Compound	Symmetry	Functional	Result
FMoNaO3	Pnma, no. 62	HSE	unit cell volume (24 atoms) 333.8 Å³
HgPtSc	F-43m, no. 216	r²SCAN	unit cell volume 262.8 Å³; number of atoms in the cell 12